We ran r²SCAN on Ca2IrGe3 (Fmmm) and found that its formation enthalpy is -0.6 eV atom⁻¹. We ran r²SCAN on dolomite-type SrSn(BO3)2 and found that its formation enthalpy is -2.6 eV atom⁻¹. When SrCa(O2)2 (C2) is calculated with r2SCANh, the formation enthalpy is -2.1 eV atom⁻¹. We ran r2SCAN+U on BaYZn3CoO7 (Cmc21) and found that its formation enthalpy is -2.3 eV atom⁻¹. When LaYCu2Se4 (P-3m1) is calculated with GGA-PBEsol, the formation enthalpy is -1.1 eV atom⁻¹. When Na3Np2NbN6 (P-1) is calculated with r²SCAN, the formation enthalpy is -1.1 eV atom⁻¹. We ran WC on ZnGaPO (Pmc21) (remark: doubtful: it includes the strain energy of another functional's geometry) and found that its formation enthalpy is -0.8 eV atom⁻¹. When SrPbHf2O6 (Imm2) is calculated with r2SCAN+rVV10, the formation enthalpy is -3.3 eV atom⁻¹.